Calculated properties

Formula; Method; Result
Fm-3m Au(110) on I41/amd ScVO4(101); r²SCAN+rVV10; "shortest distance across 2.35 Å; interface dipole 0.618 eV"
hexagonal NbN(10-11) on top of tetragonal TaBO4(100); r²SCAN+rVV10; "shortest distance across 2.05 Å; interface dipole -1.26 eV"
cubic Au(111) on top of tetragonal Sm2O2Te(103); r²SCAN+rVV10; "shortest distance across 2.37 Å; interface dipole 1.43 eV"
cubic Ag(100) on top of orthorhombic BaZnOS(010); r²SCAN+rVV10; "shortest distance across 2.69 Å; interface dipole 0.677 eV"
orthorhombic NiSi(001) on top of orthorhombic SrIn2O4(101), lattice match 4; r²SCAN+rVV10; "shortest distance across 1.65 Å; interface dipole 0.607 eV"
tetragonal MoSi2(110) on top of tetragonal SrZnF4(112), lattice match 3; r²SCAN+rVV10; "shortest distance across 1.81 Å; interface dipole -0.239 eV"
orthorhombic AuSn4(010) on top of cubic MgO(100); r²SCAN+rVV10; "shortest distance across 2.77 Å; interface dipole 0.649 eV"
I4/mmm Sr2TiO4(001) on R-3c LaAlO3(01-12); r²SCAN+rVV10; shortest distance across 2.36 Å
cubic HfN(100) on top of cubic Cs2ZrCl6(100); r²SCAN+rVV10; "shortest distance across 2.71 Å; interface dipole 0.100 eV"
cubic Ni(110) on top of cubic GaSb(110); r²SCAN+rVV10; "shortest distance across 2.40 Å; interface dipole -0.06 eV"
trigonal HfTe2(0001) on top of tetragonal SnO2(110); r²SCAN+rVV10; "shortest distance across 3.01 Å; interface dipole -1.21 eV"
cubic YSe(100) on top of SiO2(100) (P41212); r²SCAN+rVV10; shortest distance across 2.06 Å